Calculated properties

Compound, Space group, Method, Result
Ni-Cu-In compound NiCuIn, "P3m1, trigonal", SevenNet-l3i5 (machine-learned potential), volume of the unit cell 176.3 Å³; number of atoms in the cell 12
cesium strontium bromide CsSrBr3, "P1, triclinic", PET-OMat-S (machine-learned potential), volume of the conventional unit cell 220.4 Å³; number of formula units Z 1
PtSnO4(CO2), "I4/m, tetragonal", r²SCAN+rVV10, unit-cell volume 1039 Å³; number of atoms in the cell 72
strontium actinium ruthenium oxide Sr2AcRuO6, "P21/c, monoclinic", r2SCAN, conventional cell volume 303.6 Å³; number of atoms in the cell 20
Zr2CoZn, P4/mmm, r2SCAN, unit cell volume (4 atoms) 69.92 Å³
B20 CoGe, "P213, cubic", PET-OMat-S (machine-learned potential), conventional cell volume (Z = 4) 99.92 Å³
palladium nickel silicide PdNiSi2, "Pmmn, orthorhombic", optB88-vdW, unit cell volume (Z = 2) 108.0 Å³; volume per atom 13.50 Å³
silver zinc gallium telluride AgZn2GaTe4, "I-42m, tetragonal", r2SCAN, volume of the conventional unit cell (Z = 2) 473.6 Å³
neltnerite (CaMn6SiO12), -, r²SCAN+U, unit cell volume 1706 Å³; number of formula units Z 8; volume per atom 10.66 Å³
Re-Pd-Sn compound RePd5Sn, "P4/mmm, tetragonal", PBEsol, conventional cell volume (7 atoms) 114.0 Å³
Sr-Cu-Ag compound Sr6CuAg2, "C2/m, monoclinic", r2SCAN, cell volume (Z = 2) 711.0 Å³; volume per atom 39.50 Å³
Li13Pd10H13, Pmmm, r2SCAN, volume of the conventional unit cell 371.9 Å³; number of formula units Z 1
Sn2CGe, "Pmn21, orthorhombic", LDA, cell volume V (8 atoms) 165.5 Å³
Cr-Co-Al compound CrCoAl, "I4mm, tetragonal", PBEsol, unit cell volume (Z = 2) 68.90 Å³
tin bismuth telluride SnBi2Te4, "Fmmm, orthorhombic", PET-OMAD-S (machine-learned potential), unit cell volume (Z = 4) 949.8 Å³; volume per atom 33.92 Å³
ZrSi7C8, "P3m1, trigonal", GFN1-xTB (tight binding), unit cell volume 191.5 Å³; number of formula units Z 1; volume per atom 11.97 Å³